First-principles data

monoclinic Li4OsTcO6 (space group C2) by r2SCAN => magnetic moment 0.00 μB per formula unit